Ga4P3N (Pm-3m, #221) | PBEsol (remark: doubtful: the cell and its end members may not have kept one structure) | E_mix (ref. GaN and GaP, both Fm-3m): 255.7 meV per atom